DFT results

When Ge2W5As2Te10 (P3m1) is calculated with r²SCAN+rVV10, the total magnetic moment per formula unit is 0.00 μB.